formula & space group & functional & unit cell volume (16 atoms) [Å³] \\
\hline
WMoRuCo5 & Amm2 & DFT-PBEsol & 185.8 \\